DFT results

CoTa5 (space group Cmmm)
functional: DFT-PBEsol
cell volume (12 atoms): 196.3 Å³
volume per atom: 16.36 Å³

BaPt (space group P6_3/mmc)
functional: DFT-PBE
cell volume: 124.2 Å³
number of atoms in the cell: 4
volume per atom: 31.04 Å³

AgF2 (space group I4/mcm)
functional: DFT-r2SCAN
cell volume (24 atoms): 331.7 Å³

LiAg2NbSe4 (space group P-42m)
functional: DFT-r2SCAN
cell volume (Z = 1): 239.9 Å³